1. HfZrO4 [Pc], Al on Zr's site next to a vacancy of O, an ordered alloy: HSE06 net magnetic moment of the defect with charge +2 1 Bohr magnetons, net magnetic moment of the defect with charge +1 0 Bohr magnetons, net magnetic moment of the defect with charge 0 1 Bohr magnetons, net magnetic moment of the defect with charge -1 0 Bohr magnetons, net magnetic moment of the defect with charge -3 0 Bohr magnetons
2. (112)-oriented intermetallic Mn<sub>2</sub>Ni<sub>3</sub>Pt<sub>3</sub> surface [Pmmm], Mn<sub>2</sub>Ni<sub>3</sub>Pt<sub>3</sub>-terminated, with Mn<sub>2</sub>Ni<sub>3</sub>Pt<sub>3</sub> beneath: r2SCAN site-projected magnetic moment of the outermost Mn atoms 4.10 Bohr magnetons, site-projected magnetic moment of the outermost Ni atoms 0.87 Bohr magnetons
3. intermetallic PdNiGa [P4/nmm]: LDA near-Fermi-level density of states (DOS, window half-width ≈ 0.2 eV) 0.522 states/eV per atom
4. CsCmS<sub>2</sub> [R-3m]: r2SCAN+rVV10 energy above the convex hull 0.0 meV/atom, cohesive energy of the solid 4.83 eV/atom, density ρ 6.16 g/cc, total magnetic moment 0.00 μB per formula unit, SOC-corrected formation energy -2.044 eV/atom
5. Ca1 Ge2 O10 Sr1 Ti2 [P2<sub>1</sub>]: r2SCAN Pugh's ductility index (B/G) 2.34, longitudinal sound velocity 6.41 km/s, transverse acoustic velocity 3.34 km/s, Debye velocity 3.74 km/s, Debye temperature θ<sub>D</sub> 481 K, glass limit of κ<sub>lat</sub> 1.4 W m-1 K-1
6. chalcopyrite NaPN2 [I-42d], at 600 K: r2SCAN intragranular κ<sub>lat</sub> along the a axis (grain size 100 nm) 6.6 W m-1 K-1, grain-interior phonon thermal conductivity parallel to b at 100 nm grain size 6.6 W m-1 K-1, phonon thermal conductivity in the c direction inside one 100 nm grain 5.4 W m-1 K-1
7. zirconium tantalum germanide Zr<sub>2</sub>TaGe<sub>2</sub> [P4/mbm]: r2SCAN elastic constant C<sub>11</sub> 300 GPa, elastic constant C<sub>12</sub> 93.8 GPa, elastic constant C<sub>13</sub> 98.4 GPa, elastic constant C<sub>33</sub> 232 GPa, elastic constant C<sub>44</sub> 117 GPa, elastic constant C<sub>66</sub> 95.3 GPa
8. Ca2MgIr3Ge4 [P-4m2]: r2SCAN maximum ρλ over the transport axes 34.5 ×10⁻¹⁶ Ω m²